Calculations on Al with r2SCAN yield a unit cell volume of 63.71 Å³ and a number of atoms in the cell of 4. Calculations on Ba5Pt2Au2 (space group Cmce) with r2SCAN yield a conventional cell volume of 1214 Å³ and a number of formula units Z of 4. With LDA, we obtain for PbSnCs4Sb4 (space group I222, orthorhombic) a cell volume of 892.1 Å³, a number of formula units Z of 2 and a volume per atom of 44.60 Å³. Calculations on Y2MgO4 (space group Imma, orthorhombic) with PET-OMAD-S (machine-learned potential) yield a volume of the conventional unit cell of 386.4 Å³ and a number of formula units Z of 4. With SevenNet-l3i5 (machine-learned potential), we obtain for SnCO4 (space group P4/nbm, tetragonal) a unit cell volume of 108.0 Å³ and a number of formula units Z of 2. With r2SCAN, we obtain for Ag3NbS2Se2 (space group Cmm2) a unit cell volume (Z = 2) of 458.9 Å³. With r2SCAN, we obtain for Zr2Nb2Ta4Si3Ge (space group I4mm) a conventional cell volume of 420.1 Å³, a number of atoms in the cell of 24 and a volume per atom of 17.50 Å³. Calculations on Zr2Hf3S10 (space group C2/m, monoclinic) with r2SCAN+D3(BJ) yield a volume of the unit cell of 671.7 Å³ and a number of formula units Z of 2. Calculations on MnCuBr4 (space group I-4, tetragonal) with r2SCAN yield a volume of the conventional unit cell (Z = 2) of 379.3 Å³ and a volume per atom of 31.61 Å³. With r2SCAN, we obtain for Al5Ag (space group Pmmm, orthorhombic) a unit cell volume (Z = 1) of 97.38 Å³. With vdW-DF2, we obtain for Ag3Sn2Sb (space group P4/mmm) a volume of the conventional unit cell (6 atoms) of 155.1 Å³. Calculations on Mo2Ti2C3 (space group P-1, triclinic) with PET-MAD-S 1.6 (machine-learned potential) yield a unit cell volume (Z = 1) of 80.68 Å³.